First-principles data

crystal  symmetry  case  functional  result
S₈SnTiWZr  P1̄  -  GGA-PBEsol  polycrystalline shear wave velocity 2.384 km/s; θD^el 283.5 K
GePtS₄  P2/m  -  r2SCAN+rVV10 shifted to the HSE06 gap  calculated energy difference ΔE (absorption onset minus band gap) 0.35 eV; photon energy hν at the 10 per micron onset of direct absorption 2.36 eV; direct-transition absorption coefficient α(589 nm) 0.00 per μm; ideal PCE at 0.5 μm absorber thickness (direct transitions only) 15.5 %
Mo₂O₁₆P₄Sr  P2₁/c  -  r2SCAN+U  root-mean-square displacement of Sr along one axis at 0 K 0.044 Å; root-mean-square displacement of Mo along one axis at 0 K 0.033 Å; root-mean-square displacement of P along one axis at 0 K 0.041 Å; root-mean-square displacement of O along one axis at 0 K 0.060 Å
orthorhombic NiSi(011) on a trigonal PtSe₂(0001) substrate  -  -  r2SCAN+rVV10  separation work 0.99 J/m²; minimum interfacial distance 2.36 Å; Φ(NiSi) − Φ(PtSe₂) -0.12 eV
Nb4W5  I4/mmm  -  r²SCAN  mean atoms-in-molecules (AIM) basin volume for Nb 15.3 Å³; mean atoms-in-molecules (AIM) basin volume for W 17.8 Å³
MnSiTe₄Tl₂  I4̄2m  -  GGA-PBEsol  polycrystalline shear wave velocity 1.357 km/s; θD^el 146.3 K
AgIn₂MgSr  Imm2  -  r²SCAN  density of electronic states at εF 0.49 per eV per atom
AlCuSe₄Sn  I4̄  Va_Cu defect  HSE  (0/-) level relative to the valence band maximum 0.07 eV; (0/-) level's depth below the conduction band minimum 1.52 eV